Computed values

r²SCAN+U and HSE06 run on CuCoO3 in R-3 finished: electronic permittivity = 11.2, ionic permittivity = 2.65, refractive index = 3.35, birefringence = 0.041, reflectance below the gap = 0.292, electronic polarisability = 8.28 Å³ per formula unit
HSE06 run on CoFeF₅ in #71 finished: electronic permittivity = 2.47, refractive index = 1.57, birefringence = 0.054, reflectance below the gap = 0.049, electronic polarisability = 7.16 Å³ per formula unit
r²SCAN0 run on antifluorite Na₂O finished: electronic permittivity = 2.54, lowest optical vibration at Γ = 250 cm⁻¹, highest vibration at Γ, with the longitudinal shift = 477 cm⁻¹
HSE06 run on FeTaNbO₆ in #102 finished: electronic permittivity = 5.25, refractive index = 2.29, birefringence = 0.118, reflectance below the gap = 0.154, electronic polarisability = 14.6 Å³ per formula unit
r2SCAN run on ZnBeSe₂ in #31 finished: electronic permittivity = 5.99, ionic permittivity = 2.61, refractive index = 2.45, birefringence = 0.035, reflectance below the gap = 0.176, electronic polarisability = 11.8 Å³ per formula unit
HSE06 run on SnGeS2 in Pmc21 finished: electronic permittivity = 11.4, refractive index = 3.37, birefringence = 0.203, reflectance below the gap = 0.294, electronic polarisability = 16.8 Å³ per formula unit
r2SCAN run on BiGaTeO6 in P312 finished: electronic permittivity = 4.66, ionic permittivity = 19.5, refractive index = 2.16, birefringence = 0.014, reflectance below the gap = 0.135, electronic polarisability = 15.2 Å³ per formula unit
HSE06 run on Pb(AsF₆)F in #2 finished: electronic permittivity = 2.53, refractive index = 1.59, birefringence = 0.034, reflectance below the gap = 0.052, electronic polarisability = 9.20 Å³ per formula unit
r2SCAN run on Ca₂GaRhO₅ in #36 finished: electronic permittivity = 4.95, ionic permittivity = 9.26, refractive index = 2.22, birefringence = 0.330, reflectance below the gap = 0.144, electronic polarisability = 14.3 Å³ per formula unit
HSE06 run on Ca2ZnSi2O7 in P-421m finished: electronic permittivity = 2.77, refractive index = 1.66, birefringence = 0.008, reflectance below the gap = 0.062, electronic polarisability = 13.5 Å³ per formula unit; vs experimental value: refractive index = 1.66 (hardystonite, at 589 nm, along c)
r²SCAN and r²SCAN+rVV10 run on La₂GeI₂ in #166 finished: electronic permittivity = 10.6, ionic permittivity = 15.1, refractive index = 3.25, birefringence = 1.300, reflectance below the gap = 0.281, electronic polarisability = 34.1 Å³ per formula unit
HSE06 run on BeS in #160 finished: electronic permittivity = 4.90, refractive index = 2.21, birefringence = 0.004, reflectance below the gap = 0.143, electronic polarisability = 3.90 Å³ per formula unit
r2SCAN run on Ag₃Ga(PO₄)₂ in #12 (remark: has imaginary modes) finished: electronic permittivity = 3.71, refractive index = 1.93, birefringence = 0.042, reflectance below the gap = 0.100, electronic polarisability = 18.7 Å³ per formula unit, highest polar longitudinal frequency = 1187 cm-1
HSE06 run on Sr₃FeRhO₆ in #167 finished: electronic permittivity = 4.50, refractive index = 2.12, birefringence = 0.345, reflectance below the gap = 0.129, electronic polarisability = 18.8 Å³ per formula unit
r²SCAN and r²SCAN+rVV10 run on CdBe₄Te₅ in #119 finished: electronic permittivity = 7.10, ionic permittivity = 1.89, refractive index = 2.67, birefringence = 0.043, reflectance below the gap = 0.206, electronic polarisability = 39.3 Å³ per formula unit
r²SCAN and r²SCAN+rVV10 run on Mg(ClO₄)₂·2H₂O in #12 (remark: has imaginary modes) finished: electronic permittivity = 2.25, refractive index = 1.50, birefringence = 0.017, reflectance below the gap = 0.040, electronic polarisability = 12.8 Å³ per formula unit, highest polar longitudinal frequency = 3811 cm-1
r²SCAN and r²SCAN+rVV10 run on K3SbS4 in Cmc21 finished: electronic permittivity = 3.71, ionic permittivity = 3.22, refractive index = 1.93, birefringence = 0.018, reflectance below the gap = 0.100, electronic polarisability = 25.7 Å³ per formula unit
HSE06, on the structure from r²SCAN run on Sc6IrO12 in R-3 finished: electronic permittivity = 5.24
r²SCAN and r²SCAN+rVV10 run on SmOBr in #129 finished: electronic permittivity = 4.19, ionic permittivity = 7.54, refractive index = 2.05, birefringence = 0.110, reflectance below the gap = 0.118, electronic polarisability = 7.55 Å³ per formula unit
r2SCAN run on LiYS₂ in #166 finished: electronic permittivity = 5.30, ionic permittivity = 13.1, refractive index = 2.30, birefringence = 0.195, reflectance below the gap = 0.155, electronic polarisability = 11.5 Å³ per formula unit
HSE06 run on Mg₇Si₈O₂₂(O₂) in #12 finished: electronic permittivity = 2.48, refractive index = 1.58, birefringence = 0.021, reflectance below the gap = 0.050, electronic polarisability = 35.6 Å³ per formula unit
r2SCAN run on chalcopyrite MgSiAs2 in I-42d finished: electronic permittivity = 8.71, ionic permittivity = 2.13, refractive index = 2.95, birefringence = 0.073, reflectance below the gap = 0.244, electronic polarisability = 16.1 Å³ per formula unit
HSE06 run on Cr₈O₂₁ in #2 finished: electronic permittivity = 3.96, refractive index = 1.99, birefringence = 0.178, reflectance below the gap = 0.110, electronic polarisability = 48.1 Å³ per formula unit
HSE06 run on BaSrZrO₄ in #107 finished: electronic permittivity = 3.82, refractive index = 1.96, birefringence = 0.028, reflectance below the gap = 0.104, electronic polarisability = 13.1 Å³ per formula unit
r²SCANh run on Na₃GeTe₃ in #14 finished: electronic permittivity = 5.42, lowest optical vibration at Γ = 16 cm⁻¹, highest vibration at Γ, with the longitudinal shift = 276 cm⁻¹
HSE06, on the structure from r²SCAN+U run on olivine-type LiNiPO₄ finished: electronic permittivity = 2.98
HSE06 run on full-Heusler Ba₂AuSb finished: electronic permittivity = 15.0, refractive index = 3.88, birefringence = 0.000, reflectance below the gap = 0.348, electronic polarisability = 27.1 Å³ per formula unit
r²SCAN+U and HSE06 run on NiPdV₂O₈ in #164 finished: electronic permittivity = 5.59, ionic permittivity = 5.39, refractive index = 2.36, birefringence = 0.253, reflectance below the gap = 0.164, electronic polarisability = 21.4 Å³ per formula unit
r2SCAN run on Cd₂SnGeP₄ in #82 finished: electronic permittivity = 10.8, ionic permittivity = 2.66, refractive index = 3.29, birefringence = 0.035, reflectance below the gap = 0.285, electronic polarisability = 35.1 Å³ per formula unit
r2SCAN run on Cu₃VTe₂S₂ in #35 finished: electronic permittivity = 8.73, ionic permittivity = 0.50, refractive index = 2.95, birefringence = 0.301, reflectance below the gap = 0.244, electronic polarisability = 30.9 Å³ per formula unit
r²SCAN and r²SCAN+rVV10 run on Cs₃Bi₂Br₉ perovskite finished: electronic permittivity = 3.89, ionic permittivity = 5.63, refractive index = 1.97, birefringence = 0.005, reflectance below the gap = 0.107, electronic polarisability = 62.0 Å³ per formula unit
r²SCAN+U and HSE06 run on Y₂NiPtO₆ in #14 finished: electronic permittivity = 5.07, ionic permittivity = 9.73, refractive index = 2.25, birefringence = 0.069, reflectance below the gap = 0.148, electronic polarisability = 15.7 Å³ per formula unit